When Sc4Np4O11 (Pm) is calculated with r2SCAN, the hole effective mass at 14° from [10−1] is 0.55 m_0, the hole effective mass at 12° from [101] is 1.4 m_0 and the b-axis hole effective mass is 2.7 m_0.
We ran r2SCAN+rVV10 on orthorhombic URb2Se2S2 (Immm) and found that its m_h* (∥ a) is 0.71 m_0, its b-axis hole effective mass is 1.3 m_0 and its hole mass parallel to the c-axis is 2.5 m_0.
We ran r2SCAN+rVV10 on tetragonal PtCs2I2Br4 (I4/mmm) and found that its m_h (∥ ab) is 1.5 m_0 and its hole mass parallel to the c-axis is 0.78 m_0.
When Cs2KCu3P2 (R-3m) is calculated with r2SCAN+rVV10, the m_h (∥ ab) is 1.6 m_0 and the hole mass parallel to the c-axis is 1.2 m_0.
When C4H10CaN8O6 (P-1) is calculated with r2SCAN+rVV10, the hole effective mass at 16° from the normal to the ac plane is 3.7 m_0 and the m_h* (6° from a) is 5.2 m_0.
We ran r2SCAN+rVV10 on trigonal CdErRbBr6 (P-31c) and found that its m_h (∥ ab) is 4.7 m_0 and its hole mass parallel to the c-axis is 29 m_0.
We ran r2SCAN on orthorhombic GaRbH2 (Pnma) and found that its b-axis hole effective mass is 0.098 m_0, its hole mass parallel to the c-axis is 4.8 m_0 and its m_h* (∥ a) is 6.1 m_0.
We ran r2SCAN on monoclinic Zn2SrNa2O4 (C2/m) and found that its m_h* (15° from a) is 2.1 m_0, its b-axis hole effective mass is 3.9 m_0 and its hole effective mass at 15 degrees from the direction perpendicular to the ab plane is 4.5 m_0.
When tetragonal ThRb2Br5Cl (I4mm) is calculated with r2SCAN+rVV10, the m_h (∥ ab) is 1.7 m_0 and the hole mass parallel to the c-axis is 2.1 m_0.
When Co3CrO8 (C2/m) is calculated with r2SCAN+U+rVV10, the hole effective mass at 27° from [101] is 1.3 m_0, the b-axis hole effective mass is 2.5 m_0 and the hole effective mass at 8° from [10−1] is 8.9 m_0.
We ran r2SCAN on monoclinic HgRaF4 (C2/c) and found that its b-axis hole effective mass is 3.7 m_0, its hole effective mass at 15 degrees from the crystallographic c direction is 4.3 m_0 and its hole mass 15° off the bc-plane normal is 7.8 m_0.
We ran r2SCAN+U on triclinic Ni2As2O7 (P1) and found that its m_h* (5° from a) is 17 m_0.
We ran r2SCAN on Cu3O2(SO4) (P21) and found that its b-axis hole effective mass is 10 m_0.
We ran r2SCAN+rVV10 on Cs3Ag2Br2Cl3 (I4/mmm) and found that its m_h (∥ ab) is 0.67 m_0.
We ran r2SCAN on AuSiAs (R3m) and found that its m_h (∥ ab) is 1.2 m_0 and its hole mass parallel to the c-axis is 0.095 m_0.
When monoclinic NH4B3O5 (C2/c) is calculated with r2SCAN, the hole effective mass at 3 degrees from the crystallographic c direction is 1.9 m_0, the hole mass 3° off the bc-plane normal is 8.3 m_0 and the b-axis hole effective mass is 18 m_0.
We ran r2SCAN on AgPO3 (P21/c) and found that its m_h* (11° from a) is 1.6 m_0, its hole effective mass at 11 degrees from the direction perpendicular to the ab plane is 11 m_0 and its b-axis hole effective mass is 39 m_0.
We ran r2SCAN on Mg3MoN3 (Cmcm) and found that its hole mass parallel to the c-axis is 0.095 m_0, its b-axis hole effective mass is 1.9 m_0 and its m_h* (∥ a) is 11 m_0.
When monoclinic Ce2NaK3S6 (C2/m) is calculated with r2SCAN+rVV10, the m_h* (∥ a) is 2.8 m_0, the b-axis hole effective mass is 3.1 m_0 and the out-of-plane hole effective mass (⊥ ab) is 22 m_0.
When tetragonal urea (CH4ON2) is calculated with r2SCAN+rVV10, the m_h (∥ ab) is 4.9 m_0 and the hole mass parallel to the c-axis is 5.2 m_0.
We ran r2SCAN+rVV10 on tetragonal In2CdSiAs4 (I-42m) and found that its m_h (∥ ab) is 0.51 m_0 and its hole mass parallel to the c-axis is 0.42 m_0.
We ran r2SCAN+rVV10 on C8H12F6N4O6S2Zn (P-1) and found that its m_h* (∥ a) is 8.2 m_0.
When 10H-SiC (P3m1) is calculated with r2SCAN, the m_h (∥ ab) is 1.2 m_0 and the hole mass parallel to the c-axis is 2.4 m_0. In experiments on SiC (4H, P63mc), the hole mass is 0.66 m_e (in the basal plane). In experiments on SiC (6H, P63mc), the hole mass is 1.85 m_e (along c).
We ran r2SCAN+U on MnSnRuO6 (P42nm) and found that its m_h (∥ ab) is 3.2 m_0 and its hole mass parallel to the c-axis is 0.63 m_0.
We ran r2SCAN+rVV10 on tetragonal Ac2ONBr (I-4m2) and found that its m_h (∥ ab) is 1.0 m_0.
We ran r2SCAN on trigonal TiLi2Rb3F9 (P-3m1) and found that its m_h (∥ ab) is 3.6 m_0.
When rhombohedral In2FeBiO6 (R3) is calculated with r2SCAN+U, the m_h (∥ ab) is 2.4 m_0 and the hole mass parallel to the c-axis is 4.2 m_0.
We ran r2SCAN on monoclinic AgScC2O6 (C2/c) and found that its hole effective mass at 6 degrees from the crystallographic c direction is 7.2 m_0, its hole mass 6° off the bc-plane normal is 19 m_0 and its b-axis hole effective mass is 30 m_0.
We ran r2SCAN on rhombohedral TlSc3B4O12 (R32) and found that its m_h (∥ ab) is 5.0 m_0 and its hole mass parallel to the c-axis is 7.1 m_0.
We ran r2SCAN+U on rhombohedral Cr2O3 (R-3) and found that its m_h (∥ ab) is 2.9 m_0 and its hole mass parallel to the c-axis is 4.8 m_0.
When monoclinic TaGa11La6O28 (C2) is calculated with r2SCAN, the b-axis hole effective mass is 5.7 m_0, the hole effective mass at 13 degrees from the direction perpendicular to the ab plane is 15 m_0 and the m_h* (13° from a) is 35 m_0.
When tetragonal Ag3PO4 (I-42m) is calculated with r2SCAN, the m_h (∥ ab) is 1.3 m_0 and the hole mass parallel to the c-axis is 4.5 m_0.